DFT results

| Compound | Symmetry | Case | Functional | Eg (PBE) [eV] |
|---|---|---|---|---|
| NbRhGe | Pnma | compare: elements | DFT (PBE) | 0.00 |